Simulation summary

| crystal | space group | case | functional | μn at 900 K from AMSET [cm2/V·s] | AMSET thermopower at n = 10¹⁹ cm⁻³ and T = 900 K [μV K⁻¹] | maximum n-type power factor at 900 K (AMSET) [μW/(cm K²)] |
|---|---|---|---|---|---|---|
| RbInTe2 | I4/mcm | temperature: 900, carriers: electrons, doping: 19 | AMSET, without screening, in r2SCAN with spin-orbit coupling | 18 | -360 | 8.4 |